{"formula": "MgSb2", "sg": "I4_122", "case": "temperature: 600, bands: hse06, carriers: holes, doping: 19", "xc": "AMSET without the carriers' screening of phonons (r2SCAN's bands fitted to HSE06's, with spin-orbit coupling)", "Fröhlich scattering rate for holes in the pristine material at 600 K [per ps]": 54.4, "Seebeck coefficient calculated with AMSET at 600 K and a hole concentration of 10¹⁹ cm⁻³ [μV/K]": 437}